Simulation summary

Mo₂TaW₂N₅ (No. 156)
functional: DFT-LDA
cell volume V (Z = 1): 99.57 Å³

La₂NiZn₃ (No. 25)
functional: r2SCAN meta-GGA
unit cell volume: 131.3 Å³
number of atoms in the cell: 6

ordered In₀.₇₅Al₀.₂₅N (No. 8)
functional: GFN1-xTB (tight binding)
cell volume V: 257.3 Å³
number of atoms in the cell: 16

HfNb3CN3 (Pm-3m)
functional: DFT (PBEsol)
cell volume V (Z = 1): 86.83 Å³

wurtzite GaP (P63mc)
functional: DFT (PBEsol)
unit-cell volume (Z = 2): 80.33 Å³
volume per atom: 20.08 Å³

Mn₅Fe (No. 65)
functional: OFR2
remark: doubtful
unit cell volume: 132.7 Å³
number of atoms in the cell: 12

Ca₄Ag₁₆BiSb₃ (No. 215)
functional: OFR2
unit cell volume (24 atoms): 491.9 Å³

K₂SnSe₃ (No. 2)
functional: HSE06 hybrid DFT
unit cell volume: 418.7 Å³
number of atoms in the cell: 12